Calculated properties

compound & space group & method & figure of merit for sensing in a substrate-clamped film [GV/m] \\
\hline
Li6Mg3CrGe2O12 & Pm & derived from Berry phases under strain for piezoelectricity (r2SCAN+U, with HSE06's ε∞) & 15.8 \\